HSE06 gives a F_O center in melt-quenched amorphous TeO2 (site-to-site average) (remark: this method failed its lab check; a learned potential made the glass; the carrier often lies away from the defect) an acceptor ionization energy (0/-) of 1.88 eV, a trap depth Ec − Et (0/-) of 2.04 eV, a trap level Et − Ev (+/-) of 2.42 eV and a trap depth Ec − Et (+/-) of 1.50 eV.
r2SCAN predicts that amorphous Co71Ti15B14 (remark: a learned potential made the glass) has a density ρ of 7.756 g/cm³, a mean coordination number (MCN) of 12.215, an average nearest-neighbor bond length of 2.489 Å and an energy of formation of -0.065 eV/atom.
vdW-DF-C09 predicts that tetragonal CrWSe6 in P4/nmm has a net magnetization of 0.10 Bohr magnetons per atom.
r2SCAN with spin–orbit coupling gives holes in Ga(NH3)F3 in Aem2 (remark: The holes are so heavy that they may hop rather than move in bands, which the calculation assumes) a maximum S²σ/τ at 300 K of 19 ×10¹⁰ W/(m K² s), a maximum S²σ/τ at 600 K of 20 ×10¹⁰ W/(m K² s) and a maximum S²σ/τ at 900 K of 20 ×10¹⁰ W/(m K² s).
r2SCAN predicts that CaAu4Al4 in P42/nmc has a real permittivity ε′ at 633 nm of -11 and an imaginary part of the dielectric function at 633 nm of 20.
HSE06 gives In2Sn3Br8 in C2/m a calculated direct band gap of 2.17 eV, a bandgap calculated with spin–orbit coupling (SOC) of 2.12 eV and a calculated direct band gap with SOC of 2.12 eV.
r2SCAN predicts that monoclinic CrGa5Mn4Li5Te15 in Cm has a density ρ of 4.69 g/cm³, an E_compound − E_competing phases of 50 meV per atom and an atomization energy per atom of 3.06 eV/atom.
r2SCAN+rVV10 gives KHgSbBr6 in P312 a formation energy per atom of -0.89 eV/atom.